Calculated properties

According to HSE06 + spin-orbit coupling, holes in MgInGaTe4 (I-4) has a thermoelectric power at 900 K and a carrier density of 1e+18 cm⁻³ of 641 μV/K, a thermoelectric power at 900 K and a carrier density of 1e+19 cm⁻³ of 443 μV/K, a thermoelectric power at 900 K and a carrier density of 1e+20 cm⁻³ of 252 μV/K and a thermoelectric power at 900 K and a carrier density of 1e+21 cm⁻³ of 100 μV/K. At the HSE06 + spin-orbit coupling level, holes in yavapaiite-type BaZr(PO4)2 shows a thermoelectric power at 900 K and a carrier density of 1e+18 cm⁻³ of 832 μV/K, a thermoelectric power at 900 K and a carrier density of 1e+19 cm⁻³ of 633 μV/K, a thermoelectric power at 900 K and a carrier density of 1e+20 cm⁻³ of 435 μV/K and a thermoelectric power at 900 K and a carrier density of 1e+21 cm⁻³ of 239 μV/K. At the HSE06 + spin-orbit coupling level, electrons in Cd3Te2Se (Cc) shows a thermoelectric power at 900 K and a carrier density of 1e+18 cm⁻³ of -352 μV/K and a thermoelectric power at 900 K and a carrier density of 1e+19 cm⁻³ of -171 μV/K. At the HSE06 + spin-orbit coupling level, holes in BaMg2Sb2 (P-3m1) shows a thermoelectric power at 900 K and a carrier density of 1e+18 cm⁻³ of 580 μV/K, a thermoelectric power at 900 K and a carrier density of 1e+19 cm⁻³ of 392 μV/K, a thermoelectric power at 900 K and a carrier density of 1e+20 cm⁻³ of 208 μV/K and a thermoelectric power at 900 K and a carrier density of 1e+21 cm⁻³ of 84 μV/K. According to r2SCAN + spin-orbit coupling, electrons in K(HF)(H2PO4) (P2_1/c) has a thermoelectric power at 900 K and a carrier density of 1e+18 cm⁻³ of -555 μV/K, a thermoelectric power at 900 K and a carrier density of 1e+19 cm⁻³ of -358 μV/K and a thermoelectric power at 900 K and a carrier density of 1e+20 cm⁻³ of -173 μV/K. According to r2SCAN + spin-orbit coupling, holes in TaVO5 (P2_1/c) has a thermoelectric power at 900 K and a carrier density of 1e+18 cm⁻³ of 788 μV/K, a thermoelectric power at 900 K and a carrier density of 1e+19 cm⁻³ of 590 μV/K, a thermoelectric power at 900 K and a carrier density of 1e+20 cm⁻³ of 391 μV/K and a thermoelectric power at 900 K and a carrier density of 1e+21 cm⁻³ of 192 μV/K. According to r2SCAN + spin-orbit coupling, holes in α-TeO2 (P41212) has a thermoelectric power at 900 K and a carrier density of 1e+18 cm⁻³ of 832 μV/K, a thermoelectric power at 900 K and a carrier density of 1e+19 cm⁻³ of 634 μV/K, a thermoelectric power at 900 K and a carrier density of 1e+20 cm⁻³ of 436 μV/K and a thermoelectric power at 900 K and a carrier density of 1e+21 cm⁻³ of 238 μV/K. According to HSE06 + spin-orbit coupling, electrons in GaSnF5 (C2/c) has a thermoelectric power at 900 K and a carrier density of 1e+18 cm⁻³ of -682 μV/K, a thermoelectric power at 900 K and a carrier density of 1e+19 cm⁻³ of -484 μV/K, a thermoelectric power at 900 K and a carrier density of 1e+20 cm⁻³ of -292 μV/K and a thermoelectric power at 900 K and a carrier density of 1e+21 cm⁻³ of -136 μV/K.